PET-OMat-S (machine-learned potential) predicts that AgInTe2 (space group P3m1) has a cell volume of 141.4 Å³ and a number of atoms in the cell of 4.
GGA-PBE predicts that LaLuO2F2 (space group R-3m) has a cell volume (hexagonal axes, 18 atoms) of 260.3 Å³.
r²SCAN predicts that monoclinic BaBr₂Cl₄ (space group P2/m) has a unit cell volume (7 atoms) of 233.0 Å³.
r2SCAN+rVV10 gives MgNb2Rh3 (space group P4/mmm) a unit cell volume (Z = 1) of 91.64 Å³ and a volume per atom of 15.27 Å³.
GGA-PBEsol gives monoclinic lutetium scandate (space group P2₁/m) a cell volume of 118.0 Å³ and a number of atoms in the cell of 10.
MACE-MPA-0 (machine-learned potential) predicts that orthorhombic Mg-Mn-Pt compound MgMnPt₂ (space group Cmmm) has a cell volume (8 atoms) of 123.6 Å³.
r2SCAN+rVV10 predicts that CsY3Cu2Te6 (space group C2/m) has a unit cell volume (24 atoms) of 776.2 Å³ and a volume per atom of 32.34 Å³.
r²SCAN gives CrB-type VB (space group Cmcm) a volume of the conventional unit cell of 71.73 Å³ and a number of formula units Z of 4.
HISS predicts that monoclinic V₂OH₂F₂ (space group C2/c) has a unit cell volume (Z = 4) of 306.0 Å³.
r²SCAN gives triclinic Sc₂Si₄O₁₁ (space group P1̄) a volume of the conventional unit cell (Z = 1) of 195.2 Å³.
r2SCAN+SOC predicts that cubic Ca-La-Ga compound CaLaGa₄ (space group F4̄3m) has a volume of the unit cell (24 atoms) of 505.0 Å³.
HSE12 gives cubic ruthenium palladium phosphide (RuPdP) (space group F4̄3m) a conventional cell volume of 167.5 Å³ and a number of atoms in the cell of 12.
GGA-PBEsol predicts that orthorhombic Zr-Pt-Au compound ZrPtAu (space group Pnma) has a cell volume of 211.4 Å³, a number of formula units Z of 4 and a volume per atom of 17.62 Å³.
r²SCAN gives tetragonal samarium platinum silicide (SmPt₂Si₂) (space group P4/nmm) a volume of the conventional unit cell (Z = 2) of 174.9 Å³.
r2SCAN+U predicts that tetragonal Li₄Mn₈Fe₃AlO₁₆ (space group P4̄m2) has a conventional cell volume of 386.9 Å³ and a number of atoms in the cell of 32.
GGA-PBEsol predicts that monoclinic Ru-Co-Pt-Ni compound RuCo₂Pt₅Ni₂ (space group P2/m) has a cell volume V of 131.9 Å³ and a number of formula units Z of 1.